{"formula": "ordered Sr1.5Ca1.5Zn", "sg": "P2/m", "xc": "PET-OMat-S (machine-learned potential)", "lowest optical-branch frequency at the BZ center (negative for an imaginary mode) [1/cm]": 52.48}
{"formula": "Ta2O5 (tantala)", "sg": "Cm", "xc": "r2SCAN", "elastic stiffness constant C46 [GPa]": 6.6}
{"formula": "Co2AuZn3", "sg": "Cmmm", "xc": "r2SCAN", "bulk modulus B0 [GPa]": 144}
{"formula": "Sc7As4Te3", "sg": "R-3m", "xc": "PBEsol", "G-modulus [GPa]": 53, "modulus of elasticity in tension [GPa]": 131}
{"formula": "YBiOS2", "sg": "P4/nmm", "xc": "HSE06", "computed minimum direct band gap [eV]": 1.10, "computed Eg (with SOC) [eV]": 0.49, "computed smallest direct gap including spin–orbit coupling (SOC) [eV]": 0.49}
{"formula": "Sc2MgCo9", "sg": "R-3m", "xc": "r2SCAN", "density of states at the Fermi level [per eV per atom]": 0.78}
{"formula": "Ti2CuZn3", "sg": "Pmm2", "xc": "r2SCAN", "elastic stiffness constant C11 [GPa]": 196, "elastic stiffness constant C12 [GPa]": 61.1, "elastic stiffness constant C13 [GPa]": 63.8, "elastic stiffness constant C22 [GPa]": 254, "elastic stiffness constant C23 [GPa]": 74.1, "elastic stiffness constant C33 [GPa]": 252}
{"formula": "Sr2Pd3AuZn4", "sg": "P-4m2", "xc": "r2SCAN", "remark": "metallic, and in good metals electrons carry most of the heat", "ratio of bulk to shear moduli (K/G)": 4.40, "speed of sound (longitudinal) [km s⁻¹]": 3.62, "transverse sound velocity [km s⁻¹]": 1.51, "mean sound velocity vm [km s⁻¹]": 1.71, "Debye temperature [K]": 187, "minimum lattice thermal conductivity [W m⁻¹ K⁻¹]": 0.50}